First-principles data

Compound & Symmetry & Theory & Remark & Result \\
\hline
LiSb3O4Br2 & P1, #1 & r2SCAN & - & cell volume V 187.0 Å³; number of atoms in the cell 10 \\
dilead trioxide & R-3, #148 & PET-OMAD-S (machine-learned potential) & - & cell volume (hexagonal axes, Z = 6) 492.2 Å³ \\
AuHgGa2 & Cmcm, #63 & r2SCAN & - & conventional cell volume 314.4 Å³; number of atoms in the cell 16; volume per atom 19.65 Å³ \\
Y2CoRhGa4 & Amm2, #38 & r2SCAN & - & unit cell volume 283.2 Å³; number of atoms in the cell 16; volume per atom 17.70 Å³ \\
Zr2Al3 & Fdd2, #43 & r²SCAN+rVV10 & - & volume of the conventional unit cell (40 atoms) 740.4 Å³ \\
NbV3O & P4/mmm, #123 & PBEsol & - & cell volume (5 atoms) 61.35 Å³ \\
Ag2Cr3S6Te & P-62m, #189 & MACE-MPA-0 (machine-learned potential) & - & cell volume 211.5 Å³; number of atoms in the cell 12 \\
lutetium monotelluride & P4/nmm, #129 & HISS & - & cell volume (4 atoms) 108.6 Å³; volume per atom 27.14 Å³ \\
Fe2P-type Pt2Ge & - & revTPSS & - & volume of the unit cell (Z = 3) 135.9 Å³; volume per atom 15.10 Å³ \\
SmInTe2 & R-3m & r2SCAN & - & unit cell volume (hexagonal axes, Z = 3) 413.2 Å³ \\
KNa2Au3SbP & R3m, #160 & LDA & - & conventional cell volume (hexagonal axes, 24 atoms) 552.1 Å³ \\
yttrium hafnate pyrochlore & - & r2SCAN & - & volume of the unit cell (88 atoms) 1143 Å³ \\
Lu2CTe & P63/mmc & r2SCAN & - & volume of the unit cell (Z = 2) 164.6 Å³; volume per atom 20.57 Å³ \\
CaPd2AuSb & P4/nmm, #129 & r2SCAN & - & unit-cell volume 210.6 Å³; number of formula units Z 2 \\
Au2Sn3 & R-3c, #167 & PBEsol & - & volume of the conventional unit cell (hexagonal axes) 733.7 Å³; number of formula units Z 6 \\
ZrVMoSi6 & P2, #3 & PET-MAD-S 1.6 (machine-learned potential) & - & unit cell volume (9 atoms) 126.0 Å³ \\
LuBr2I & Cmcm, #63 & OFR2 & - & volume of the unit cell 483.5 Å³; number of atoms in the cell 16 \\
InAlB2Sb4 & Cm & PET-OMAD-S (machine-learned potential) & - & volume of the unit cell 386.5 Å³; number of formula units Z 2 \\
CsInH4 & F-43m, #216 & SCAN+rVV10 & - & conventional cell volume (24 atoms) 518.2 Å³; volume per atom 21.59 Å³ \\
CdO & F-43m & PET-OMat-S (machine-learned potential) & - & conventional cell volume 136.8 Å³; number of atoms in the cell 8 \\
AcAgBi2 & P4/nmm & r2SCAN & - & unit cell volume 245.0 Å³; number of formula units Z 2 \\
Cu2Mg28AlSbO32 & Cmmm & r²SCANh & - & unit-cell volume 1215 Å³; number of atoms in the cell 128; volume per atom 9.490 Å³ \\
cubic NO2 & Im-3 & PET-OMat-S+D3(BJ) (machine-learned potential) & - & cell volume 501.5 Å³; number of atoms in the cell 36; volume per atom 13.93 Å³ \\
fluorite-type silicon(IV) oxide & Fm-3m, #225 & rSCAN & - & cell volume V 92.69 Å³; number of formula units Z 4 \\
double perovskite Ca2LuTaO6 & - & r²SCAN+rVV10 & - & cell volume V 253.4 Å³; number of atoms in the cell 20 \\
In2AsP & P4/mmm, #123 & BEEF-vdW & - & conventional cell volume (4 atoms) 92.25 Å³ \\
V6OsCo & Pm-3, #200 & PBEsol & - & unit cell volume 101.6 Å³; number of atoms in the cell 8; volume per atom 12.70 Å³ \\
YRhZn & P-62m, #189 & MACE-MPA-0 (machine-learned potential) & - & conventional cell volume (Z = 3) 172.7 Å³ \\
Sn2S2SeTe & Pm & SevenNet-l3i5 (machine-learned potential) & doubtful: it relaxed to a cell whose proportions differ from the given one's by over 8% & conventional cell volume 180.3 Å³; number of atoms in the cell 6 \\
SrZr2CN2 & P-3m1 & r2SCAN & - & volume of the conventional unit cell (Z = 1) 84.48 Å³ \\
copper tantalum nitride & I41/amd, #141 & HSE06 & - & unit cell volume 174.7 Å³; number of atoms in the cell 16 \\
Ba3Hf2SnO9 & P-3m1, #164 & r²SCANh & - & cell volume (15 atoms) 214.7 Å³ \\